First-principles data

Task: estimate the r2SCAN result for La2NiB10 in Pbam.
Answer: zz component of the La electric-field-gradient tensor in its principal axis system 2.90 ×10²¹ V/m², η of the EFG at La 0.26, abs(CQ) for La 14.4 MHz, highest ν_NQR(La) 3.07 MHz, zz component of the Ni electric-field-gradient tensor in its principal axis system -5.16 ×10²¹ V/m² and η of the EFG at Ni 0.83

Task: estimate the r2SCAN result for Pt4Pd4Rh in No. 139.
Answer: zz component of the Rh electric-field-gradient tensor in its principal axis system -0.93 ×10²¹ V/m², η of the EFG at Rh 0.00, zz component of the Pd electric-field-gradient tensor in its principal axis system -0.22 ×10²¹ V/m², abs(CQ) for Pd 3.53 MHz and highest ν_NQR(Pd) 1.02 MHz

Task: estimate the r2SCAN result for GeNbS2 in P63/mmc.
Answer: zz component of the Ge electric-field-gradient tensor in its principal axis system 5.47 ×10²¹ V/m², η of the EFG at Ge 0.00, abs(CQ) for Ge 25.9 MHz, highest ν_NQR(Ge) 4.32 MHz, zz component of the Nb electric-field-gradient tensor in its principal axis system -4.45 ×10²¹ V/m² and η of the EFG at Nb 0.00

Task: estimate the r2SCAN+rVV10 result for RuSrSb2 in No. 129.
Answer: zz component of the Sr electric-field-gradient tensor in its principal axis system -3.71 ×10²¹ V/m², η of the EFG at Sr 0.00, abs(CQ) for Sr 27.4 MHz, highest ν_NQR(Sr) 4.56 MHz, zz component of the Ru electric-field-gradient tensor in its principal axis system 2.75 ×10²¹ V/m² and η of the EFG at Ru 0.00

Task: estimate the r2SCAN result for YCu2Al in R-3m.
Answer: zz component of the Al electric-field-gradient tensor in its principal axis system 2.50 ×10²¹ V/m², η of the EFG at Al 0.00, abs(CQ) for Al 8.88 MHz and highest ν_NQR(Al) 2.66 MHz

Q: What does r2SCAN give for Ho4O7BCl in No. 14?
A: The zz component of the B electric-field-gradient tensor in its principal axis system is 2.80 ×10²¹ V/m², the η of the EFG at B is 0.06, the abs(CQ) for B is 2.75 MHz, the highest ν_NQR(B) is 1.38 MHz, the zz component of the Cl electric-field-gradient tensor in its principal axis system is 3.42 ×10²¹ V/m² and the η of the EFG at Cl is 0.31.

Q: What does r2SCAN give for CuYO3 in No. 57?
A: The zz component of the Y electric-field-gradient tensor in its principal axis system is -3.34 ×10²¹ V/m², the η of the EFG at Y is 0.64, the zz component of the Cu electric-field-gradient tensor in its principal axis system is -9.39 ×10²¹ V/m², the η of the EFG at Cu is 0.05, the abs(CQ) for Cu is 49.9 MHz and the highest ν_NQR(Cu) is 25.0 MHz.

Task: estimate the r2SCAN result for InCu2Mg in No. 194.
Answer: zz component of the Mg electric-field-gradient tensor in its principal axis system -0.69 ×10²¹ V/m², η of the EFG at Mg 0.00, abs(CQ) for Mg 3.32 MHz, highest ν_NQR(Mg) 0.995 MHz, zz component of the Cu electric-field-gradient tensor in its principal axis system -1.94 ×10²¹ V/m² and η of the EFG at Cu 0.00

Task: estimate the r2SCAN+U result for FeBiSrO4 in No. 11.
Answer: zz component of the Sr electric-field-gradient tensor in its principal axis system -7.48 ×10²¹ V/m², η of the EFG at Sr 0.64, abs(CQ) for Sr 55.2 MHz, highest ν_NQR(Sr) 8.89 MHz, zz component of the Bi electric-field-gradient tensor in its principal axis system -55.6 ×10²¹ V/m² and η of the EFG at Bi 0.07

Q: What does r2SCAN give for Al4IrNiSr2 in No. 38?
A: The zz component of the Ni electric-field-gradient tensor in its principal axis system is 2.52 ×10²¹ V/m², the η of the EFG at Ni is 0.84, the abs(CQ) for Ni is 9.86 MHz and the highest ν_NQR(Ni) is 5.48 MHz.

Q: What does r2SCAN+rVV10 give for C6H12Cl4N2O2Sn in P-1?
A: The zz component of the Sn electric-field-gradient tensor in its principal axis system is -27.7 ×10²¹ V/m² and the η of the EFG at Sn is 0.31.

Q: What does r2SCAN give for YRh in Cmcm?
A: The zz component of the Y electric-field-gradient tensor in its principal axis system is 1.64 ×10²¹ V/m², the η of the EFG at Y is 0.75, the zz component of the Rh electric-field-gradient tensor in its principal axis system is 4.70 ×10²¹ V/m² and the η of the EFG at Rh is 0.04.